| crystal | symmetry | theory | result |
|---|---|---|---|
| Al2Ge2O7 | Fdd2 | r2SCAN meta-GGA | cell volume 994.4 Å³; number of atoms in the cell 88; volume per atom 11.30 Å³ |
| C14 zirconium dialuminide | P6_3/mmc | r2SCAN meta-GGA | unit cell volume (12 atoms) 211.0 Å³; volume per atom 17.58 Å³ |
| Mg2InVO6 | R3 | r2SCAN meta-GGA | volume of the unit cell (hexagonal axes) 318.6 Å³; number of atoms in the cell 30; volume per atom 10.62 Å³ |
| YCo2Ge | Pnma | r2SCAN meta-GGA | unit-cell volume 258.2 Å³; number of formula units Z 4 |
| Cu2InAlS4 | I-4 | DFT-LDA | conventional cell volume 302.2 Å³; number of formula units Z 2 |
| Sc2Ni2Sn | P4/mbm | r2SCAN meta-GGA | volume of the conventional unit cell 168.3 Å³; number of atoms in the cell 10 |
| Sr24RuSi8O7 | P-1 | r2SCAN+rVV10 | unit cell volume 1050 Å³; number of atoms in the cell 40; volume per atom 26.25 Å³ |
| Cu2ZnAs2S3 | Amm2 | r2SCAN meta-GGA | cell volume 310.7 Å³; number of atoms in the cell 16 |